First-principles data

* tetragonal ScHfRh2 (space group I4/mmm), spin-orbit: if heavy: Eliashberg theory (on r²SCAN's linear response, with PBEsol's spin-orbit correction) r2SCAN-based isotropic Migdal–Eliashberg critical temperature corrected for spin-orbit interaction where applicable 0.9 K, anisotropic Eliashberg Tc (r2SCAN, with any spin-orbit correction) 1.8 K, electron-phonon coupling constant 0.50, logarithmically averaged phonon energy ħω_log 12.5 meV, linear specific heat coefficient γel (r2SCAN, incl. any SOC correction) 10.28 mJ/(mol K²), intrinsic London penetration depth from r²SCAN, with any correction for spin-orbit coupling 44 nm
* trigonal TiNb3V7Mo (space group P3m1): isotropic Eliashberg theory in r²SCAN r2SCAN-based isotropic Migdal–Eliashberg critical temperature corrected for spin-orbit interaction where applicable 0.6 K